According to HSE06, Mg<sub>3</sub>ZnSi<sub>2</sub>O<sub>8</sub> [Cm, monoclinic] (+2% strain applied along the [001] axis) has a maximum first-shell bond length around silicon of 1.869 Å and a mean transverse strain ε<sub>trans</sub> of -0.485 %.
At the r2SCAN level, ScRhCoSi<sub>2</sub> [C2, monoclinic] (-1% strain applied along the [100] axis) shows a maximum first-shell bond length around silicon of 2.377 Å and a mean transverse strain ε<sub>trans</sub> of 0.223 %.